DFT results

Sc3CAs in Cmcm; PET-OMat-S (machine-learned potential); cell volume 348.2 Å³; number of atoms in the cell 20; volume per atom 17.41 Å³
TaAu$_{3}$ in #139; mBEEF; cell volume 133.2 Å³; number of atoms in the cell 8; volume per atom 16.65 Å³
HgNiMn$_{2}$Se$_{4}$ in #31; DFT-r2SCAN; cell volume V 395.0 Å³; number of formula units Z 2
KIr(PO$_{4}$)$_{2}$ in #12; DFT-r2SCAN; volume of the conventional unit cell 331.0 Å³; number of atoms in the cell 24
wurtzite AlP; DFT-r2SCAN; unit cell volume (4 atoms) 81.97 Å³
TiCoAl$_{2}$ in #63; DFT-r2SCAN; unit cell volume (16 atoms) 228.0 Å³
WO$_{2}$ in #11; DFT-r2SCAN; unit cell volume 148.0 Å³; number of formula units Z 4
La$_{4}$AsTe$_{3}$ in #65; r²SCAN+rVV10; volume of the unit cell (Z = 2) 523.0 Å³
Ag$_{2}$TeBr$_{6}$ in #148; r²SCAN+D4; conventional cell volume (hexagonal axes, Z = 3) 799.7 Å³; volume per atom 29.62 Å³
LiBeN in P4/nmm; DFT-PBE; unit cell volume 43.62 Å³; number of formula units Z 2
VPt$_{3}$ in #221; vdW-DF-cx; volume of the conventional unit cell 58.37 Å³; number of formula units Z 1; volume per atom 14.59 Å³
Y4Ti3SnO14 in R-3m; DFT-r2SCAN; unit-cell volume (hexagonal axes) 789.4 Å³; number of formula units Z 3
CsRbLi2Te2 in P4mm; vdW-DF; volume of the unit cell 218.2 Å³; number of formula units Z 1
LaIr$_{3}$Cu$_{2}$ in #191; DFT-r2SCAN; unit cell volume (Z = 1) 100.0 Å³
AgVO3 in R-3; r²SCAN+U; unit cell volume (hexagonal axes) 356.4 Å³; number of atoms in the cell 30
Mg$_{3}$Ga in #221; WC; unit cell volume 81.82 Å³; number of formula units Z 1